Cs2V2O6·H2O (space group Pbcm, no. 57)
functional: r2SCAN
unit-cell volume: 937.6 Å³
number of formula units Z: 4

Ag2H8SiZn (space group P3m1, no. 156)
functional: r²SCAN+D3(BJ)
unit-cell volume: 162.9 Å³
number of formula units Z: 1

Co2HfSi4TiZr2 (space group C222, no. 21)
functional: SevenNet-l3i5 (machine-learned potential)
unit-cell volume (20 atoms): 319.8 Å³

aluminum nitride (AlN) (space group P-6m2, no. 187)
functional: rev-vdW-DF2
unit-cell volume (4 atoms): 47.53 Å³
volume per atom: 11.88 Å³

beta-gallium(III) selenide (space group Cc, no. 9)
functional: r2SCAN
unit-cell volume (Z = 4): 503.6 Å³

Ag7AlF12 (space group P-1, no. 2)
functional: r2SCAN
unit-cell volume (20 atoms): 271.8 Å³

Re2Si (space group P63/mmc, no. 194)
functional: PBEsol
unit-cell volume: 82.87 Å³
number of formula units Z: 2
volume per atom: 13.81 Å³

Ba2HfTe6Zr (space group Pmc21, no. 26)
functional: r²SCAN+rVV10
unit-cell volume: 667.8 Å³
number of formula units Z: 2
volume per atom: 33.39 Å³

rock-salt ZrC (space group Fm-3m)
functional: MS2
unit-cell volume: 103.3 Å³
number of atoms in the cell: 8
volume per atom: 12.91 Å³

Bi2Mn (space group I4/mcm, no. 140)
functional: r²SCAN+rVV10
unit-cell volume: 296.6 Å³
number of atoms in the cell: 12

scandia (Sc2O3) (space group P-3m1, no. 164)
functional: PBEsol
unit-cell volume: 54.33 Å³
number of formula units Z: 1

Hf4N5Sc (space group I4/m, no. 87)
functional: PBEsol
unit-cell volume (20 atoms): 225.3 Å³

Ge15InO56Sc16 (space group R-3m, no. 166)
functional: r2SCAN
unit-cell volume (hexagonal axes): 2693 Å³
number of formula units Z: 3
volume per atom: 10.20 Å³

F12Mg4Na3Rb (space group Im-3, no. 204)
functional: r2SCAN
unit-cell volume: 471.2 Å³
number of formula units Z: 2
volume per atom: 11.78 Å³

BiCa2Cl (space group R-3m, no. 166)
functional: HSE06
unit-cell volume (hexagonal axes, 12 atoms): 378.5 Å³

BaS3Sn2 (space group Cm, no. 8)
functional: r²SCAN+rVV10
unit-cell volume (Z = 2): 326.4 Å³

CuP2U (space group P4/nmm, no. 129)
functional: PBEsol
unit-cell volume: 127.2 Å³
number of formula units Z: 2

barium iodate (Ba(IO3)2) (space group C2/c, no. 15)
functional: r2SCAN
unit-cell volume (Z = 4): 672.5 Å³

Li5P3Ti (space group C2/c, no. 15)
functional: PBE
unit-cell volume: 598.6 Å³
number of formula units Z: 4
volume per atom: 16.63 Å³

omega-titanium
functional: PBE
unit-cell volume: 51.34 Å³
number of atoms in the cell: 3

LaAuSb2 (space group P4/nmm)
functional: r²SCAN+D4
unit-cell volume: 209.3 Å³
number of atoms in the cell: 8

Cl5RbTl4 (space group Pmn21, no. 31)
functional: r²SCAN+rVV10
unit-cell volume (Z = 8): 2541 Å³

chromium sulfide chloride (CrSCl) (space group Pmmn, no. 59)
functional: r²SCAN+rVV10
unit-cell volume: 119.0 Å³
number of atoms in the cell: 6

BiFS (space group P63mc, no. 186)
functional: PET-MAD-S 1.6 (machine-learned potential)
unit-cell volume: 131.4 Å³
number of atoms in the cell: 6

TiMoRu2 (space group P4/mmm)
functional: r2SCAN
unit-cell volume (Z = 1): 58.21 Å³

K16Mo7O29 (space group Pm)
functional: r2SCAN
unit-cell volume (Z = 1): 1012 Å³

Ge5Te6 (space group R-3m, no. 166)
functional: r²SCAN+D4
unit-cell volume (hexagonal axes, Z = 3): 910.8 Å³
volume per atom: 27.60 Å³

Ti2Ge2TeO (space group P4mm)
functional: PBE
unit-cell volume (6 atoms): 101.7 Å³

B2 CoHf
functional: PBE
remark: not the ground state
unit-cell volume (Z = 1): 31.33 Å³
volume per atom: 15.66 Å³

Sb2ScTi2Zr (space group I4mm, no. 107)
functional: MACE-MPA-0 (machine-learned potential)
unit-cell volume (Z = 2): 248.5 Å³

Ga2InN3 (space group P3m1)
functional: LDA
unit-cell volume: 75.59 Å³
number of atoms in the cell: 6
volume per atom: 12.60 Å³

S3Sb4Se3 (space group P21/m, no. 11)
functional: r²SCAN+rVV10
unit-cell volume: 528.0 Å³
number of formula units Z: 2